[r²SCAN+rVV10] Ag1 I3 Tl2 [R-3]: root-mean-square displacement of thallium along the c axis at 298 K = 0.180 Å, rms thermal displacement of Tl atoms normal to the c axis at 298 K = 0.197 Å, root-mean-square displacement of silver along the c axis at 298 K = 0.173 Å, rms thermal displacement of Ag atoms normal to the c axis at 298 K = 0.224 Å, root-mean-square displacement of iodine along the c axis at 298 K = 0.152 Å, rms thermal displacement of I atoms normal to the c axis at 298 K = 0.162 Å
[r²SCAN+SOC] Fe1 V4 W3 [P4/mmm]: orbital moment of Fe for c-axis magnetisation = 0.049 μ_B, orbital moment of Fe for a-axis magnetisation = 0.058 μ_B
[DFT-HSE06] Ba3 Hf2 O9 Pb1 [P-3m1]: theoretical band gap E_g = 4.64 eV
[DFT-r2SCAN] O1 Ti6 [P-31m]: Drude plasma energy = 2.6 eV, rms Fermi velocity = 0.26 ×10⁶ m/s, electronic density of states N(E_F) for both spin directions = 0.61 per eV per atom, electron-phonon coupling strength = 0.41, transport e-ph coupling strength (λ_tr) = 0.41, phonon energy ħω where cumulative λ_tr(ω) reaches λ_tr/2 = 21 meV
[WC] Au2 Ba1 S3 Se1 Si1 [P1] (remark: doubtful: it includes the strain energy of another functional's geometry): enthalpy of formation = -0.82 eV per atom
[r²SCAN+U] F7 Na1 Ni2 Tl2 [I4/mmm]: splitting between the top valence band and the next same-spin band = 0.00 eV
[DFT-r2SCAN] K1 O4 Pa1 Rb2 [P2/m]: mean atomic volume = 19.4 A^3/atom
[DFT-r2SCAN] Au4 Mg3 Zn1 [P4/mmm]: 300 K resistivity of 8-nm-wide square nanowires calculated with the r²SCAN functional = 16.3 uOhm cm